Calculated properties

Compound, Space group, System, Functional, Result
NpAgK₂Cl₈, P2/m, -, r2SCAN+rVV10, effective density of states for holes at room temperature 3.4e+20 cm^-3; VB1–VB2 splitting in the spin channel of the VBM 0.00 eV; absolute energy difference between the majority- and minority-spin VBMs 0.10 eV
spinel Rh₂MnO₄, -, -, HSE06, max. abs. magnetic moment per Mn atom (within atomic spheres) 4.08 μB
Cu₂CaSiTe₃S, Cm, -, r²SCAN, theoretical Kane energy at the minimum direct band gap 0.44 eV
ScCuF₅, C2/c, temperature: 300 K, r²SCAN, κL 3.9 W/m-K; κ_lat without phonon-isotope scattering 3.9 W/m-K; κph with boundary scattering for 100 nm grains 3.5 W/m-K; phonon thermal diffusivity Dph 1.4 mm²/s; volumetric specific heat at constant volume 2.71 MJ/(m³ K); heat-capacity-weighted anharmonic phonon linewidth as a percentage of frequency 4.1
TaLiF₆, P4₂/mcm, -, PBEsol, formation energy per atom -3.18 eV atom⁻¹
MnVP₂O₈, P1, -, r2SCAN+U, formation energy per atom -2.46 eV atom⁻¹
Fm-3m NiO(100) on Fdd2 Sr3P4(110), -, -, r2SCAN+rVV10, work of separation (WoS) 0.899 J m-2; minimum interfacial distance 2.42 Å; interfacial dipole 0.535 eV
MnYTlSe₃, Cmcm, -, HSE06, theoretical bandgap energy 2.43 eV